First-principles data

Q: What does r2SCAN+rVV10 give for Tl₄BaV₂O₈ (R3̄m)?
A: The volume of the conventional unit cell (hexagonal axes) is 813.1 Å³ and the number of atoms in the cell is 45.

Q: What does r2SCAN+rVV10 give for Ag₂BeSnS₄ (I4̄)?
A: The unit cell volume is 334.6 Å³ and the number of atoms in the cell is 16.

Q: What does HSE06 hybrid DFT give for Co3NiSi8 (Pm-3m)?
A: The conventional cell volume is 149.6 Å³ and the number of atoms in the cell is 12.

Q: What does r2SCAN meta-GGA give for MgNi₂WN₄ (I4/mmm)?
A: The unit cell volume is 148.5 Å³ and the number of atoms in the cell is 16.

Q: What does DFT (PBEsol) give for α-BiFeO₃?
A: The unit-cell volume (hexagonal axes) is 363.3 Å³ and the number of formula units Z is 6.

Q: What does r2SCAN meta-GGA give for LaCuSn (F-43m)?
A: The conventional cell volume (12 atoms) is 304.8 Å³.

Task: estimate the r2SCAN+U result for Cs₂FeF₆ (I4/mmm).
Answer: unit-cell volume 360.5 Å³ and number of formula units Z 2

Q: What does r2SCAN-L give for RhIn₂ (I4/mcm)?
A: The unit-cell volume is 246.0 Å³ and the number of atoms in the cell is 12.